DFT results

[WC] Cd2Nb (P6/mmm, No. 191): lowest Γ-point phonon frequency excluding acoustic modes (imaginary reported as negative) = 38.31 cm^-1
[PBEsol] B2NP (P-4m2), at 4 GPa: lowest Γ-point phonon frequency excluding acoustic modes (imaginary reported as negative) = 399.4 cm^-1
[rVV10] Bi3AsSe6 (R3m, No. 160), (0001) in-plane biaxial strain of +2%: lowest Γ-point phonon frequency excluding acoustic modes (imaginary reported as negative) = -36.53 cm^-1
[rigid-ion Morse (force field)] CaFe2O4-type strontium scandate: lowest Γ-point phonon frequency excluding acoustic modes (imaginary reported as negative) = 93.86 cm^-1
[PBEsol] SnTaBa2O6 (Fm-3m, No. 225): lowest Γ-point phonon frequency excluding acoustic modes (imaginary reported as negative) = -109.1 cm^-1
[LDA] zinc indium selenide (P-42m, No. 111), (001) in-plane biaxial strain of -1%: lowest Γ-point phonon frequency excluding acoustic modes (imaginary reported as negative) = 49.59 cm^-1
[PBEsol] Pt2NbTa (C2/m, No. 12), (001) in-plane biaxial strain of +0.8%: lowest Γ-point phonon frequency excluding acoustic modes (imaginary reported as negative) = 75.40 cm^-1
[r²SCAN] cristobalite-type boron arsenate (I-4, No. 82), (110)-plane biaxial strain: +2.4%, cell clamped out of plane: lowest Γ-point phonon frequency excluding acoustic modes (imaginary reported as negative) = 196.8 cm^-1
[PET-OMAD-S (machine-learned potential)] Zn2ScLa (Fm-3m, No. 225): lowest Γ-point phonon frequency excluding acoustic modes (imaginary reported as negative) = 103.6 cm^-1
[PET-OMat-S (machine-learned potential)] InGeTe2 (R-3m, No. 166), uniaxial ε_[1-100] = +1%, ε⊥ = 0: lowest Γ-point phonon frequency excluding acoustic modes (imaginary reported as negative) = 38.76 cm^-1
[PBEsol] Na2ZnSiSe4 (I-42m): lowest Γ-point phonon frequency excluding acoustic modes (imaginary reported as negative) = 53.75 cm^-1, orientationally averaged electronic relative permittivity εr,∞ = 5.238, onset of the high-absorption region (α ≥ 10/μm) = 2.906 eV, reflectivity at 589 nm = 21.46 %, index of refraction at 589 nm = 2.710, extinction coefficient at 589 nm = 0.198
[EAM (force field)] TiTaNi (Fmmm): lowest Γ-point phonon frequency excluding acoustic modes (imaginary reported as negative) = 79.96 cm^-1
[HSE06] AlPt2Sc3 (Immm, No. 71): lowest Γ-point phonon frequency excluding acoustic modes (imaginary reported as negative) = 52.53 cm^-1
[HSE06] tellurium (P3_121, No. 152): lowest Γ-point phonon frequency excluding acoustic modes (imaginary reported as negative) = 82.97 cm^-1
[PET-OMAD-S (machine-learned potential)] In4AsSb3 (R3m, No. 160): lowest Γ-point phonon frequency excluding acoustic modes (imaginary reported as negative) = 28.83 cm^-1
[PBEsol] CdAgAsS4 (I-4, No. 82), same cell size and shape as AgZnAsS4: lowest Γ-point phonon frequency excluding acoustic modes (imaginary reported as negative) = 51.54 cm^-1, orientationally averaged electronic relative permittivity εr,∞ = 9.094, polarization-averaged long-wavelength refractive index = 3.016
[r²SCAN] rubidium silicide (P-62m, No. 189): lowest Γ-point phonon frequency excluding acoustic modes (imaginary reported as negative) = 15.29 cm^-1, orientationally averaged electronic relative permittivity εr,∞ = 3.958, polarization-averaged long-wavelength refractive index = 1.990
[PET-OMat-S (machine-learned potential)] AuPd3 (I4/mmm, No. 139), (100) in-plane biaxial strain of -1.5%: lowest Γ-point phonon frequency excluding acoustic modes (imaginary reported as negative) = 119.1 cm^-1
[PBEsol] Nb2Ta2AsN3 (Pmm2, No. 25): lowest Γ-point phonon frequency excluding acoustic modes (imaginary reported as negative) = 80.80 cm^-1
[PBEsol] InAl3PAs3 (Pmm2), -1% uniaxial strain along [010]: lowest Γ-point phonon frequency excluding acoustic modes (imaginary reported as negative) = 55.32 cm^-1
[PET-OMAD-S (machine-learned potential)] HgZn3Se2Te2 (Cm): lowest Γ-point phonon frequency excluding acoustic modes (imaginary reported as negative) = 24.05 cm^-1
[optB88-vdW] gamma-titanium aluminide (P4/mmm, No. 123), -3% [001] uniaxial strain: lowest Γ-point phonon frequency excluding acoustic modes (imaginary reported as negative) = 266.7 cm^-1
[r²SCAN] Zr2HfBa3O9 (P-3m1, No. 164), [0001]–[11-20] shear strain: +1.12%: lowest Γ-point phonon frequency excluding acoustic modes (imaginary reported as negative) = 88.01 cm^-1
[PBEsol] Ca3BaTe4 (Cmmm, No. 65): lowest Γ-point phonon frequency excluding acoustic modes (imaginary reported as negative) = 48.46 cm^-1, orientationally averaged electronic relative permittivity εr,∞ = 6.797, polarization-averaged long-wavelength refractive index = 2.607
[PBEsol] NiSc2La (P4/mmm, No. 123): lowest Γ-point phonon frequency excluding acoustic modes (imaginary reported as negative) = 81.19 cm^-1
[r2SCAN+D3(BJ)] NaLiNb2S4 (P-3m1): lowest Γ-point phonon frequency excluding acoustic modes (imaginary reported as negative) = 61.42 cm^-1, orientationally averaged electronic relative permittivity εr,∞ = 11.04, polarization-averaged long-wavelength refractive index = 3.323
[r²SCAN] strontium stannate (Cmcm, No. 63): lowest Γ-point phonon frequency excluding acoustic modes (imaginary reported as negative) = 93.47 cm^-1, orientationally averaged electronic relative permittivity εr,∞ = 3.938, polarization-averaged long-wavelength refractive index = 1.984
[rVV10] ZrWS4 (Cm): lowest Γ-point phonon frequency excluding acoustic modes (imaginary reported as negative) = 62.51 cm^-1
[r²SCAN] Ni5PdCu2 (I4/mmm): lowest Γ-point phonon frequency excluding acoustic modes (imaginary reported as negative) = 103.6 cm^-1
[Stillinger-Weber (force field)] Cd6S4SeTe (P3m1, No. 156): lowest Γ-point phonon frequency excluding acoustic modes (imaginary reported as negative) = 36.64 cm^-1
[r²SCAN] Cd3Hg2S3Te2 (R3m, No. 160): lowest Γ-point phonon frequency excluding acoustic modes (imaginary reported as negative) = 15.89 cm^-1
[PBEsol] ZnPt2LaSi2 (P-3m1, No. 164): lowest Γ-point phonon frequency excluding acoustic modes (imaginary reported as negative) = 73.73 cm^-1, phonon-limited in-plane resistivity ρab at 300 K = 42.16 μΩ cm, phonon resistivity ρph parallel to c at T = 300 K = 84.45 μΩ cm, electron-phonon coupling strength λ = 1.211, mean free path le of conduction electrons at 300 K = 2.889 nm